| crystal | space group | theory | remark | result |
|---|---|---|---|---|
| Hf1 O1 Sn1 | P3m1, No. 156 | DFT-HSE06 | - | volume of the unit cell 64.41 Å³; number of formula units Z 1; volume per atom 21.47 Å³ |
| Ce2 K3 N6 Np1 | C2/m, No. 12 | DFT-r2SCAN | - | volume of the unit cell 417.4 Å³; number of formula units Z 2; volume per atom 17.39 Å³ |
| hexagonal GaTe | P6_3/mmc, No. 194 | rev-vdW-DF2 | - | volume of the unit cell 247.4 Å³; number of formula units Z 4 |
| Ag7 Cd1 In4 | C2/m, No. 12 | DFT-r2SCAN | - | conventional cell volume 480.0 Å³; number of formula units Z 2; volume per atom 20.00 Å³ |
| Ca1 O4 Sr1 | C2/m, No. 12 | MACE-MPA-0 (machine-learned potential) | doubtful: it relaxed to a cell whose proportions differ from the given one's by over 8% | unit-cell volume 173.0 Å³; number of formula units Z 2 |
| C1 Cl1 N1 | Imm2, No. 44 | HSE06+D3 | - | unit cell volume 137.6 Å³; number of atoms in the cell 6 |
| Mn2Nb8O7 | I4/mmm | DFT-r2SCAN | - | conventional cell volume 420.2 Å³; number of atoms in the cell 34 |
| K1 N1 O3 | R3m, No. 160 | DFT-r2SCAN | - | cell volume V (hexagonal axes, Z = 3) 224.0 Å³ |
| BaSr2F6 | P-62m | PBE0 | - | conventional cell volume 143.6 Å³; number of atoms in the cell 9 |
| Ge1 Te1 | P6_3mc, No. 186 | DFT-r2SCAN | - | volume of the conventional unit cell (Z = 2) 137.9 Å³ |
| Ca1 S3 Ti1 | P4mm, No. 99 | DFT-PBEsol | - | cell volume (Z = 1) 111.5 Å³ |
| wurtzite AlSb | P6_3mc, No. 186 | DFT-PBEsol | - | volume of the conventional unit cell (4 atoms) 116.5 Å³ |
| Nb2 Pt1 Zr1 | P4_2/mmc, No. 131 | DFT-r2SCAN | - | cell volume V 145.2 Å³; number of atoms in the cell 8; volume per atom 18.14 Å³ |
| Sb | Pm-3m, No. 221 | r²SCAN+rVV10 | - | unit cell volume 29.00 Å³; number of atoms in the cell 1 |
| Pt3GaB | R32 | DFT-r2SCAN | - | unit cell volume (hexagonal axes, 30 atoms) 439.8 Å³; volume per atom 14.66 Å³ |
| Hf3VPt4 | I4mm | OFR2 | - | volume of the conventional unit cell (16 atoms) 275.0 Å³ |